Calculated properties

Formula; Method; Absolute difference between the RPA and DFT formation energies [eV per atom]
B1 yttrium nitride; derived from r²SCAN and from the RPA on formation and cohesion (on r²SCAN's orbitals); 0.039